Calculated properties

crystal & symmetry & system & theory & remark & result & measured \\
\hline
Nb2CrB2 & P4/mbm & - & r²SCAN & metallic, and in good metals electrons carry most of the heat & bulk-to-shear modulus ratio 1.33; speed of sound (longitudinal) 8.43 km s⁻¹; transverse elastic wave velocity v$_{t}$ 5.16 km s⁻¹; average acoustic velocity 5.70 km s⁻¹; Debye characteristic temperature 753 K; κ$_{L}$,min 2.1 W/m-K & - \\
AuMg$_{3}$ & P6$_{3}$cm, #185 & - & r²SCAN & - & average Bader charge of Mg 1.45 e; average Bader charge of Au -4.35 e & - \\
BaGeRh$_{2}$Sn & I4mm, #107 & - & r²SCAN & - & L* (CIELAB colour) 74; CIELAB a* 0.00; CIELAB b* 0.00; C* (CIELAB color) 0.00 & - \\
Al$_{3}$Ge$_{2}$NiRu$_{4}$ & C2/m, #12 & - & r²SCAN & - & formation energy per atom -0.57 eV/atom & - \\
BaLaAuSeS2 & Cmcm & Zr on La's site & r2SCAN+rVV10 with HSE06 band edges & further charges may be stable & (+/0) defect level above the top of the valence band 1.76 eV; (+/0) defect level below the bottom of the conduction band 0.67 eV & - \\
As$_{2}$AuSc$_{6}$Se$_{3}$ & C2/m, #12 & - & r²SCAN & - & second-order elastic constant C$_{11}$ 174 GPa; second-order elastic constant C$_{12}$ 35.4 GPa; second-order elastic constant C$_{13}$ 42.8 GPa; second-order elastic constant C$_{22}$ 151 GPa; second-order elastic constant C$_{23}$ 77.5 GPa; second-order elastic constant C$_{33}$ 140 GPa & - \\
β-Ge$_{3}$N$_{4}$ & - & - & r²SCAN & - & mass-specific isochoric heat capacity at 298 K 0.417 kJ/(kg K) & - \\
H$_{6}$Mg$_{2}$Pb & P4/mmm, #123 & - & PBE0 & - & frequency of the lowest Γ-point optical mode (negative values denote imaginary frequencies) -154.7 cm-1 & - \\
AgS$_{4}$TaTl$_{2}$ & P2$_{1}$/c, #14 & - & r2SCAN+rVV10 & - & CBM effective mass 1.40 mₑ & - \\
Ca5Te4Se & Immm & - & r2SCAN + SOC & - & intrinsic Seebeck coefficient along the a axis at 900 K -152 uV/K; Seebeck coefficient S$_{b}$ of the undoped material at 900 K -303 uV/K; undoped c-axis Seebeck coefficient at 900 K -309 uV/K & - \\
scheelite GeO$_{4}$Zr & - & aluminum substituting for zirconium & r2SCAN with HSE06 band edges & further charges may be stable & (3+/-) defect level above the top of the valence band 1.16 eV; (3+/-) defect level below the bottom of the conduction band 4.61 eV & - \\
AlS$_{7}$VY$_{3}$ & P6$_{3}$, #173 & - & r2SCAN shifted to the HSE06 gap & - & refractive index n (λ → ∞) 2.48; high-frequency dielectric constant 6.16; refractive index at 589 nm 2.62; zero-frequency electronic birefringence Δn(0) 0.033; double refraction for 589 nm light 0.056; optical absorption edge at 1 μm⁻¹ (direct transitions only) 2.85 eV & - \\
ZnSeF & C2 & +0.8% biaxial strain in the (001) plane & r2SCAN+D3(BJ)-ATM & - & atomic volume 20.4 Å³/atom & - \\
AlPt & P6$_{3}$/mmc, #194 & - & r²SCAN & - & crystallographic density D$_{x}$ 11.10 g/cm3; energy relative to competing phases 155 meV per atom; cohesive energy per atom 5.59 eV/atom; DOS at the Fermi level 0.22 per eV per atom & AlPt (P213): density 12.8 g/cm³ (X-ray) \\
Cd$_{3}$Te$_{5}$Zn$_{2}$ & R3m, #160 & uniaxial strain ∥ [11$\bar{2}$0]: +1.5% & Stillinger-Weber (force field) & - & frequency of the lowest Γ-point optical mode (negative values denote imaginary frequencies) 29.05 cm-1 & - \\
Ce$_{2}$Ge$_{3}$O$_{9}$ & P$\bar{1}$, #2 & - & r2SCAN+U shifted to the HSE06 gap & - & index of refraction at 589 nm along a principal axis tilted 30° from b 1.90; refractive index at 589 nm in a direction 31° from the a axis 1.93; n(589 nm) at 18° from c 1.94 & - \\
CrO$_{8}$RbS$_{2}$ & P$\bar{3}$, #147 & - & HSE & - & calculated band gap E$_{g}$ 5.01 eV & - \\
Si (100) with a Ru overlayer & - & - & r2SCAN with HSE06 band edges & - & n-SBH 0.577 eV; p-SBH 0.542 eV & Ru on Si: Schottky barrier for electrons 0.76 eV (300 K, n-type, highest reported value) \\
FeLiNd$_{2}$O$_{6}$ & R$\bar{3}$, #148 & - & r2SCAN+U & 4f levels left out & E$_{hull}$ 0.0 meV per atom; crystallographic density D$_{x}$ 6.79 g/cm3; total magnetic moment without the 4f contribution 0.00 μB per formula unit & - \\
FeHf$_{2}$PtSb$_{2}$ & I$\bar{4}$2d, #122 & - & HSE & - & unit cell dimension a 6.201 Å; lattice parameter c 12.27 Å; crystallographic density D$_{x}$ 11.99 g/cm3; mean distance to the closest neighbouring atom 2.637 Å; mean nearest-neighbour (NN) distance of platinum for a coordination number of 8 2.731 Å & - \\
InO$_{4}$RhZn & Imma, #74 & - & HSE & - & calculated band gap E$_{g}$ 2.63 eV & - \\
orthorhombic Sb$_{2}$Se$_{3}$ (100)/cubic BeSe (100) stack & - & - & r2SCAN+rVV10 & - & work of separation 0.35 J/m^2; d$_{min}$ (film–substrate) 2.18 Å; interfacial dipole shift -0.87 eV & - \\
Cmcm Ta3N5(001) on Fd-3m Si(111) & - & - & r2SCAN+rVV10 & - & d$_{min}$ (film–substrate) 1.77 Å & - \\
AsGaInSb(1 1 0) surface & P4mm, #99 & film 10.8 angstroms in thickness & LDA & - & calculated band gap E$_{g}$ 0.00 eV & - \\
Fr2NiSe2 & Immm & - & r2SCAN+rVV10 & - & E$_{hull}$ 45 meV per atom; crystallographic density D$_{x}$ 6.97 g/cm3; formation energy per atom including spin-orbit coupling -0.903 eV/atom & - \\
Cr$_{2}$K$_{3}$O$_{8}$Rb & P$\bar{3}$m1, #164 & - & r²SCAN & - & O 2p orbital occupancy per atom 4.8; DOS-weighted average of E − E$_{VBM}$ over occupied O 2p states -1.63 eV & - \\
GdPdSi & Pmmn & - & r²SCAN & - & Si 3p orbital occupancy per atom 3.0; E$_{F}$-referenced center of mass of the occupied Si 3p partial DOS -2.88 eV & - \\
Ag$_{2}$Be$_{2}$F$_{7}$ & C2/m, #12 & - & r2SCAN + SOC & - & orbital magnetic moment of silver with spins along the b axis 0.045 μ_B; orbital moment per Ag atom for M ∥ [0.74 0 1] 0.049 μ_B & - \\
Bi$_{2}$Ca & Cmcm, #63 & - & r2SCANh & - & formation energy per atom -0.62 eV/atom & - \\
half-Heusler GaPtTa & - & holes in the valence band & HSE06 + SOC & - & Seebeck coefficient α for a doping density of 1e+18/cm³ at 300 K 579 uV/K; Seebeck coefficient α for a doping density of 1e+19/cm³ at 300 K 382 uV/K; Seebeck coefficient α for a doping density of 1e+20/cm³ at 300 K 193 uV/K; Seebeck coefficient α for a doping density of 1e+21/cm³ at 300 K 63 uV/K & - \\
HfO$_{4}$Zr & I4$_{1}$/amd, #141 & neutral zirconium-on-hafnium antisite defect, periodic cell with 24 atoms & GW (G0W0 from r2SCAN) & - & calculated largest energy gap near the Fermi level 5.003 eV; calculated gap between the highest occupied and lowest unoccupied levels 5.003 eV & - \\
Cd4Al6Te13 & I-43m & - & HSE06+D3 & - & magnetization M 0.00 μB/atom & - \\